First-principles data

According to PET-MAD-S 1.6 (machine-learned potential), tetragonal ZrTiPd2Cu2Al2 (P-4m2, tetragonal) has a cell volume V of 120.2 Å³ and a number of formula units Z of 1.